Calculated properties

Within DFT (r2SCAN), the Y-Zr-Rh compound Y₄ZrRh₃ (#140) is found to have a mean atomic volume of 22.4 Å^3/atom. zinc vanadium oxide (ZnV₃O₈) (#45) was studied in r2SCAN+U, where its conduction-band density-of-states effective mass equals 3.2 m_e, its CB effective density of states at 300 K equals 1.4e+20 cm^-3, its energy offset of the next same-spin conduction band equals 0.01 eV, its energy separation to the opposite-spin conduction band minimum equals 0.10 eV, its effective mass of a hole (m*h) equals 12 m_e and its m*_DOS,h equals 8.0 m_e. Within DFT (r2SCAN), CsRuClO₆ (#2) is found to have a formation enthalpy of -0.86 eV/atom. K2TiTeO6 (Fm-3m) was studied in DFT (PBEsol), where its lowest zone-center optical phonon frequency (negative if imaginary) equals 156.1 cm^-1, its average high-frequency dielectric constant equals 5.446, its n∞ (orientational average) equals 2.334 and its refractive index difference ne − no equals 0.000. the Ga-Sn compound Ga₂Sn₃ (#167) was studied in DFT (r2SCAN), where its principal EFG component Vzz at the Ga site equals 1.92 ×10²¹ V/m², its η of the EFG at Ga equals 0.00, its absolute value of eQV_zz/h at the gallium nucleus equals 7.93 MHz, its frequency of the uppermost Ga NQR line equals 3.96 MHz, its principal EFG component Vzz at the Sn site equals 6.63 ×10²¹ V/m² and its η of the EFG at Sn equals 0.52. Within DFT (r2SCAN), the La-Mn-Ga compound La₂MnGa₁₀ (#139) is found to have a Drude plasma frequency of 3.39 eV, a root mean square (RMS) electron velocity on the Fermi surface of 5.56 ×10⁵ m/s, a bulk resistivity × electron mean free path of 27.1 ×10⁻¹⁶ Ω m², a plasma frequency along the direction where it is lowest of 2.50 eV, a maximum plasma energy ħω_p of 3.75 eV and a figure of merit ρλ along the optimal transport axis of 23.2 ×10⁻¹⁶ Ω m². Within DFT (PBEsol), Au₂HgSiTe₄ (#121) is found to have a mean atomic volume of 30.2 Å^3/atom. Pd5Pt4Ge4 (I4/m) was studied in DFT (r2SCAN), where its average Bader volume of Pd equals 16.1 Å³, its average Bader volume of Pt equals 17.3 Å³ and its average Bader volume of Ge equals 12.3 Å³. scandium cobalt ruthenium carbide (ScCoRu₂C) (#123) was studied in DFT (r2SCAN), where its absolute value of eQV_zz/h at the cobalt nucleus equals 18.2 MHz, its frequency of the uppermost Co NQR line equals 3.89 MHz, its principal EFG component Vzz at the Ru site equals 6.98 ×10²¹ V/m², its η of the EFG at Ru equals 0.90, its absolute value of eQV_zz/h at the ruthenium nucleus equals 77.6 MHz and its frequency of the uppermost Ru NQR line equals 20.9 MHz. Within r2SCAN+rVV10, P-62m Pt2Ge(10-10) on Cmc21 MoP2(021) is found to have a work of separation per unit area of 2.99 J/m2, a minimum distance across the interface d_min of 2.29 Å and a Φ(Pt₂Ge) − Φ(MoP₂) of 0.31 eV. PrPd2O4 (I41/a) was studied in DFT (r2SCAN), where its distance between the nearest palladium and oxygen atoms equals 2.00 Å and its distance between the nearest praseodymium and oxygen atoms equals 2.45 Å. Within DFT (r2SCAN), Ca5Bi3O12 (P-62m) is found to have a modulus of rigidity of 58.1 GPa, a Young modulus of 148 GPa, a transverse contraction ratio of 0.27, a density of 6.12 g/cc, a bulk modulus B of 106 GPa and a universal elastic anisotropy (AU) of 0.15. Within PET-MAD, by classical dynamics at 300 K, indium sulfide (In₆S₇) (#11) (temperature: 800) is found to have a linear thermal expansion coefficient at 300 K from molecular dynamics with a universal interatomic potential of 14.3 10⁻⁶/K. KPa(PO₄)₂ (#147) was studied in r2SCAN shifted to the HSE06 gap, where its lowest photon energy with direct absorption coefficient α_dir ≥ 1 μm⁻¹ equals 4.93 eV, its calculated optical absorption onset relative to Eg equals 0.47 eV, its lowest photon energy with direct absorption coefficient α_dir ≥ 10 μm⁻¹ equals 5.03 eV, its direct optical absorption coefficient α at λ = 589 nm equals 0.00 per μm and its limiting efficiency of a 0.5-micrometre-thick solar cell based on the direct absorption spectrum equals 0.0 %. Within PET-OMat-S (machine-learned potential), the Y-Zr-Ir compound Y₂ZrIr₃ (#194) is found to have a second-order elastic constant C44 of 31.56 GPa, a VRH Poisson's ratio of 0.336, a speed of sound (longitudinal, polycrystalline) of 4.366 km s⁻¹, a polycrystalline shear wave velocity of 2.169 km s⁻¹ and an elastic-constant Debye temperature TD of 268.8 K. the Ta-Mn-Co compound Ta₂MnCo (#225) was studied in DFT (r2SCAN), where its magnetization equals 0.35 T and its DOS spin polarization at EF equals 33 %.